Simulation summary

DFT-r2SCAN predicts that Li2Hf6CON6 (Fm-3m) has an energy of formation of -1.75 eV per atom. TM predicts that Ba$_{2}$SrIrSe$_{6}$ (Fm$\bar{3}$m, #225) (remark: doubtful: it includes the strain energy of another functional's geometry) has an energy of formation of -1.06 eV per atom. r²SCAN+U predicts that RbCrMo$_{2}$O$_{8}$ (P$\bar{3}$, #147) has an energy of formation of -2.13 eV per atom. DFT-PBEsol gives a sheet of SnGeTe2 (remark: doubtful: it includes the strain energy of another functional's geometry) an energy of formation of -0.04 eV per atom.